DFT results

LiAg₂NpS₄ (space group P2/m, #10)
functional: DFT-r2SCAN
cell volume (8 atoms): 157.3 Å³

SnSi₂ (space group P6/mmm, #191)
functional: DFT-PBEsol
cell volume: 57.93 Å³
number of formula units Z: 1
volume per atom: 19.31 Å³

ZrTi₂CuIn₂ (space group I4/mmm, #139)
functional: DFT-PBEsol
cell volume (Z = 4): 428.1 Å³

SrCaTa2O6 (space group Imm2)
functional: SevenNet-l3i5 (machine-learned potential)
cell volume: 259.6 Å³
number of formula units Z: 2

Sr2Ga3Al5 (space group Ibam)
functional: DFT-r2SCAN
cell volume (40 atoms): 856.4 Å³
volume per atom: 21.41 Å³

Li₂Ti₂Pt₂GaAl (space group P4̄m2, #115)
functional: DFT-r2SCAN
cell volume (8 atoms): 113.6 Å³
volume per atom: 14.20 Å³

(ClO₂)Sc₄Ge₄OF₂₇ (space group P1, #1)
functional: r2SCAN+rVV10
cell volume: 559.3 Å³
number of formula units Z: 1
volume per atom: 14.34 Å³

EuRuAs (space group P4/nmm, #129)
functional: rVV10
cell volume (6 atoms): 127.6 Å³
volume per atom: 21.27 Å³

B-Nb₂O₅
functional: DFT-r2SCAN
cell volume: 338.0 Å³
number of atoms in the cell: 28

Ca₃Mg (space group Pm3̄m, #221)
functional: DFT-HSE06
cell volume: 150.7 Å³
number of formula units Z: 1

Cu₂AgZn (space group P4/mmm, #123)
functional: DFT-HSE06
cell volume: 55.79 Å³
number of formula units Z: 1
volume per atom: 13.95 Å³

BiAl(BO3)2 (space group C2)
functional: r2SCAN+rVV10
cell volume (20 atoms): 244.4 Å³
volume per atom: 12.22 Å³